| formula | symmetry | theory | result |
|---|---|---|---|
| HgGa₂Se₄ | P4̄2m, No. 111 | HSE06 | volume of the conventional unit cell 184.1 Å³; number of formula units Z 1 |
| wurtzite BP | - | GGA-PBEsol | unit-cell volume 46.25 Å³; number of formula units Z 2 |
| Y₃B₂ | R3̄m, No. 166 | HSE06+D3(BJ) | unit cell volume (hexagonal axes, Z = 3) 329.9 Å³; volume per atom 22.00 Å³ |
| LiInO₂ | R3̄m, No. 166 | LDA | cell volume (hexagonal axes) 157.2 Å³; number of formula units Z 3 |
| ZnHfN₂ | I4̄2d, No. 122 | HSE06 | volume of the conventional unit cell 217.1 Å³; number of formula units Z 4; volume per atom 13.57 Å³ |
| Sr₂HgI₄ | R3̄m, No. 166 | r2SCAN+rVV10 | unit cell volume (hexagonal axes, Z = 3) 945.8 Å³ |
| Cs₂BrI | P4/mmm, No. 123 | PET-OMat-S (machine-learned potential) | unit cell volume 186.6 Å³; number of formula units Z 1; volume per atom 46.66 Å³ |
| MgCd₃S₃Se | P3m1, No. 156 | SCAN | conventional cell volume (8 atoms) 203.0 Å³ |
| Cd₃Be₂Se₄Te | Imm2, No. 44 | GGA-PBEsol | unit cell volume 476.8 Å³; number of atoms in the cell 20 |
| Ag₃TaTe₄ | P4̄3m, No. 215 | r²SCAN | volume of the conventional unit cell 268.0 Å³; number of atoms in the cell 8; volume per atom 33.50 Å³ |
| In₃Ga₅As₈ | R3m, No. 160 | SevenNet-0 (machine-learned potential) | unit cell volume (hexagonal axes) 1246 Å³; number of formula units Z 3 |
| Cu2S3 | C2 | r2SCAN+rVV10 | cell volume 158.8 Å³; number of atoms in the cell 10; volume per atom 15.88 Å³ |
| PbBiO2F | P21/m | GGA-PBEsol | volume of the unit cell 181.1 Å³; number of formula units Z 2 |
| In₄AlAs₄Sb | R3m, No. 160 | HSE06 | unit cell volume (hexagonal axes, 30 atoms) 858.7 Å³ |
| CsMgBi | P4/nmm, No. 129 | r²SCAN | conventional cell volume 231.4 Å³; number of atoms in the cell 6 |
| Cs₂SnS₃ | C2/m, No. 12 | r²SCAN | volume of the conventional unit cell (Z = 4) 893.0 Å³; volume per atom 37.21 Å³ |